First-principles data

crystal	space group	method	computed minimum direct band gap [eV]
Lu2O7Rh2	Fd-3m	HSE06	1.22